ReB2-type WB2 (P63/mmc) by r2SCAN => elastic shear modulus 275 GPa, elastic modulus 643 GPa, negative ratio of transverse to axial strain 0.17, crystallographic density D$_x$ 11.9 g/cm³, bulk modulus (K) 319 GPa, Ranganathan–Ostoja-Starzewski anisotropy index 0.28 [experiment: WB2 (hexagonal): density = 12.75 g/cm³]